DFT results

tetragonal CdSb2 (No. 98) was studied in r2SCAN with spin–orbit coupling (remark: The undoped crystal's own electrons and holes change the coefficient by 10 μV/K or more up to 10¹⁸ per cm³ at 300 K, up to 10¹⁹ at 600 K and up to 10²⁰ at 900 K, and the second set's often at heavier doping and lower temperature too. Those values, of which some even have their sign reversed, hang on the gap, and on giving electrons and holes the same relaxation time. r2SCAN usually makes a gap too narrow. HSE06 gives these bands a gap of 0.34 eV), where its relaxation-time-normalized electrical conductivity of the undoped crystal at room temperature equals 0.067 ×10¹⁸ per Ω m s, its relaxation-time-normalized electrical conductivity of the undoped crystal at 600 K equals 0.86 ×10¹⁸ per Ω m s and its relaxation-time-normalized electrical conductivity of the undoped crystal at 900 K equals 3.0 ×10¹⁸ per Ω m s.
Within r2SCAN with spin–orbit coupling, n-type conduction in trigonal AsTe (No. 164) (remark: The undoped crystal's own electrons and holes change the coefficient by 10 μV/K or more up to 10²⁰ per cm³ at 300 K, up to 10²⁰ at 600 K and up to 10²⁰ at 900 K, and the second set's often at heavier doping and lower temperature too. Those values hang on the overlap, and on giving electrons and holes the same relaxation time. r2SCAN can close a real gap) is found to have a thermoelectric power (TEP) at room temperature with doping of 1e+18 per cubic centimetre of -41 μV K⁻¹, a thermoelectric power (TEP) at room temperature with doping of 1e+19 per cubic centimetre of -72 μV K⁻¹, a thermoelectric power (TEP) at room temperature with doping of 1e+20 per cubic centimetre of -113 μV K⁻¹ and a thermoelectric power (TEP) at room temperature with doping of 1e+21 per cubic centimetre of -45 μV K⁻¹.
Within r²SCAN, orthorhombic Ir2PdY3 (No. 65) is found to have an unscreened Drude plasma frequency ħω_p of 5.06 eV, a minimum unscreened plasma energy over polarizations of 3.93 eV, a lowest plasmon energy of 10.98 eV, a plasmonic FOM (−Re ε/Im ε) at 633 nm of 0.64, a solar energy absorption of an opaque layer of 39 % and a daylight transmittance of a 10 nm film of 42 %.
The (100) surface of tetragonal SnTeZr (No. 129) (terminated by SnTeZr over SnTeZr) was studied in r²SCAN, where its isotropic surface stress f (tensile positive) equals 1.0 N/m.